First-principles data

Compound, Functional, Result
Pnma Co₂Si (101)/I4₁/amd Mg₂NF (101) interface, r²SCAN+rVV10, minimum interfacial distance 1.82 Å; interface dipole potential step ΔV 2.35 eV
Pmmn RuB₂ (110)/F4̄3m GaN (110) interface, r²SCAN+rVV10, minimum interfacial distance 1.51 Å; interface dipole potential step ΔV 0.94 eV
Fm3̄m Al (111)/P6₃mc MgTe (112̄0) interface, r²SCAN+rVV10, minimum interfacial distance 2.81 Å; interface dipole potential step ΔV -0.435 eV
R3̄m NiBr₂ (0001)/P2₁3 FeSi (100) interface, r²SCAN+rVV10, minimum interfacial distance 2.59 Å
Fd3̄m SrPd₂ (100)/P6₃/mmc YCuO₂ (101̄0) interface, r²SCAN+rVV10, minimum interfacial distance 2.17 Å; interface dipole potential step ΔV 0.0821 eV
Cmm2 V₂MoO₈ (010)/P4mm BaTiO₃ (110) interface, r²SCAN+rVV10, minimum interfacial distance 1.79 Å
R3m BaTiO₃ (112̄0)/P6/mmm Li₃N (101̄0) interface, r²SCAN+rVV10, minimum interfacial distance 1.89 Å
I4/mcm Ir₃Si (110)/F4̄3m AlAs (110) interface, r²SCAN+rVV10, minimum interfacial distance 2.33 Å; interface dipole potential step ΔV 0.358 eV
P6/mmm HfB₂ (0001)/P1̄ Mg₂V₂O₇ (001) interface, r²SCAN+rVV10, minimum interfacial distance 2.11 Å; interface dipole potential step ΔV 0.50 eV
Fdd2 TiP₂S₆ (100)/I4̄ Cu₂ZnSnS₄ (100) interface, r²SCAN+rVV10, minimum interfacial distance 2.19 Å
P6₃/mmc Ti₂AlC (0001)/I4̄2d MgSiAs₂ (110) interface, r²SCAN+rVV10, minimum interfacial distance 2.50 Å; interface dipole potential step ΔV 0.58 eV
Cmce Ga (100)/Pnma GeSe (100) interface, r²SCAN+rVV10, minimum interfacial distance 2.77 Å; interface dipole potential step ΔV 0.106 eV